First-principles data

crystal; symmetry; functional; result
Ni3Au; P63/mmc, no. 194; r2SCAN+rVV10; "unit cell volume 97.56 Å³; number of atoms in the cell 8; volume per atom 12.19 Å³"
In3GaSb4; I-42m; r2SCAN+rVV10; "unit cell volume 528.0 Å³; number of atoms in the cell 16"